Computed values

compound	space group	functional	result
In2AlAs3	P63mc	r2SCAN+D3(BJ)-ATM	unit cell volume 314.7 Å³; number of formula units Z 2; volume per atom 26.22 Å³
InScO3	R32	DFT (PBEsol)	unit cell volume (hexagonal axes, Z = 6) 366.4 Å³
Ag3In3N2Bi2	P4mm	DFT (PBE)	unit cell volume 222.7 Å³; number of formula units Z 1
tungsten dioxide	Fm-3m	DFT (PBEsol)	unit cell volume (Z = 4) 117.3 Å³
AgCl	P63mc	DFT (PBEsol)	unit cell volume 101.7 Å³; number of formula units Z 2
Y3PbC	Pm-3m	PET-MAD-S 1.6 (machine-learned potential)	unit cell volume 118.5 Å³; number of atoms in the cell 5; volume per atom 23.71 Å³
Ce3Pt3Bi4	I-43d	r2SCAN+rVV10	unit cell volume 989.2 Å³; number of formula units Z 4
AlN	F-43m	DFT-LDA	unit cell volume (Z = 4) 82.35 Å³; volume per atom 10.29 Å³
SnInBiSe	P3m1	r2SCAN+rVV10	unit cell volume (4 atoms) 132.6 Å³
SiGe3	Imm2	GFN1-xTB (tight binding)	unit cell volume 379.8 Å³; number of formula units Z 4
Sr2GaSbO6	P4/mcc	MACE-MPA-0 (machine-learned potential)	unit cell volume (20 atoms) 255.3 Å³
Sn2Si3	Imm2	GFN1-xTB (tight binding)	unit cell volume 514.2 Å³; number of formula units Z 4
HfTaSi	Fmmm	DFT (r2SCAN)	unit cell volume 409.4 Å³; number of formula units Z 8
MgZrPdCd	F-43m	vdW-DF-cx	unit cell volume (Z = 4) 297.9 Å³; volume per atom 18.62 Å³
LaPt4Zn	P-6m2	DFT (r2SCAN)	unit cell volume (6 atoms) 110.8 Å³
SrBi2ZrO6	R-3	DFT (PBEsol)	unit cell volume (hexagonal axes, 30 atoms) 482.8 Å³
Zr3GaN	Cmcm	r2SCAN+rVV10	unit cell volume 340.4 Å³; number of formula units Z 4
cobalt	Fd-3m	MEAM (force field)	unit cell volume 275.7 Å³; number of atoms in the cell 24
LiAcTeF2	R-3m	hybrid DFT (HSE06)	unit cell volume (hexagonal axes, 30 atoms) 609.6 Å³; volume per atom 20.32 Å³
Y3Pd3CdPb2	Amm2	DFT (r2SCAN)	unit cell volume (18 atoms) 401.0 Å³
LuAP	P21/m	DFT (PBEsol)	unit cell volume 129.2 Å³; number of atoms in the cell 10
RuPt3	P4/mmm	DFT (r2SCAN)	unit cell volume 59.32 Å³; number of atoms in the cell 4
RhPtBe2	Fm-3m	DFT (r2SCAN)	unit cell volume (Z = 4) 173.6 Å³
PtCu4	I4/m	AM05	unit cell volume 121.4 Å³; number of atoms in the cell 10